InAl2GaP2Sb2 (space group Pm); HSE06 hybrid DFT; cell volume 206.6 Å³; number of formula units Z 1
ZrNb3O6 (space group R-3); SevenNet-0 (machine-learned potential); cell volume (hexagonal axes, Z = 6) 868.9 Å³
FeMn7C2 (space group P4/mmm); MACE-MPA-0 (machine-learned potential); cell volume (Z = 1) 107.4 Å³
IrRh3Cu3 (space group P6_3/m); r2SCAN meta-GGA; cell volume 181.9 Å³; number of atoms in the cell 14
NiP2 (space group Pnnm); TM; cell volume 80.59 Å³; number of atoms in the cell 6; volume per atom 13.43 Å³
Na4LiSbO5 (space group Cm); MACE-MPA-0 (machine-learned potential); cell volume (22 atoms) 291.0 Å³
Mg2Zn2S3Te (space group Amm2); DFT (PBEsol); cell volume (16 atoms) 368.7 Å³
Hg4Cd3Se2Te5 (space group R3m); PET-OMAD-S (machine-learned potential); cell volume (hexagonal axes, 42 atoms) 1374 Å³
Ti7Ir (space group Pm-3); LAK; cell volume (Z = 1) 136.1 Å³
Mn3Fe5 (space group Im-3m); DFT (PBE); cell volume (Z = 2) 178.2 Å³
MnFeO3 (space group Cc); r2SCAN+U; cell volume (20 atoms) 204.0 Å³
In2Ga3NAs4 (space group R3m); SG4; cell volume (hexagonal axes, 30 atoms) 661.8 Å³
ThOTe (space group P4/nmm); r2SCAN+rVV10; cell volume 130.3 Å³; number of formula units Z 2
K2RuSbO6 (space group R3); r2SCAN meta-GGA; cell volume (hexagonal axes, Z = 3) 450.3 Å³
LiFeO(SO4) (space group Pnma); r2SCAN+U; cell volume 343.7 Å³; number of atoms in the cell 32; volume per atom 10.74 Å³
benitoite-type BaSi4O9; r2SCAN meta-GGA; cell volume (28 atoms) 344.1 Å³; volume per atom 12.29 Å³